Simulation summary

Q: What does r2SCAN+rVV10 give for GdNdH2Cl4 (P-6m2)?
A: The total magnetization excluding the 4f moments of neodymium is 0.00 μB per formula unit.